DFT results

Sc5Sb3 (space group P63/mcm); r2SCAN; G: 48 GPa; modulus of elasticity: 119 GPa
LaMnAl11 (space group C2/m); r2SCAN; G: 46.6 GPa; modulus of elasticity: 118 GPa; transverse contraction ratio: 0.26; mass density: 3.64 g/cm³; bulk modulus under hydrostatic loading: 82.1 GPa; Ranganathan–Ostoja-Starzewski anisotropy index: 0.31
Ca7NbSi2N9 (space group P2_1/m); r2SCAN; G: 67 GPa; modulus of elasticity: 166 GPa
Li8Mn3Ti4O15 (space group Cm); r2SCAN+U; G: 53 GPa; modulus of elasticity: 137 GPa
Cr3Si-type V3Ge; r2SCAN; G: 66 GPa
CaBe2Ge2-type CeIr2Si2; r2SCAN; G: 80.7 GPa; modulus of elasticity: 210 GPa; transverse contraction ratio: 0.30; mass density: 11.3 g/cm³; bulk modulus under hydrostatic loading: 177 GPa; Ranganathan–Ostoja-Starzewski anisotropy index: 0.02
MnSn3Se4 (space group Cmmm); r2SCAN+rVV10; G: 29.9 GPa; modulus of elasticity: 76.7 GPa; transverse contraction ratio: 0.28; mass density: 6.02 g/cm³; bulk modulus under hydrostatic loading: 59.2 GPa; Ranganathan–Ostoja-Starzewski anisotropy index: 1.8
Ta3WBe5B3 (space group P-6m2); r2SCAN; G: 218 GPa; modulus of elasticity: 503 GPa
MgV2Rh9 (space group P4/mmm); r2SCAN; G: 129 GPa; modulus of elasticity: 327 GPa; transverse contraction ratio: 0.27; mass density: 10.6 g/cm³; bulk modulus under hydrostatic loading: 239 GPa; Ranganathan–Ostoja-Starzewski anisotropy index: 0.44
Li2Tl2GeTe4 (space group Ibam); r2SCAN+rVV10; G: 9 GPa; modulus of elasticity: 22 GPa
orthorhombic GdTiO3; r2SCAN+U; G: 75.6 GPa; modulus of elasticity: 200 GPa; transverse contraction ratio: 0.32; mass density: 7.09 g/cm³; bulk modulus under hydrostatic loading: 187 GPa; Ranganathan–Ostoja-Starzewski anisotropy index: 0.16
YRhZn (space group Pnma); r2SCAN; G: 31 GPa; modulus of elasticity: 86 GPa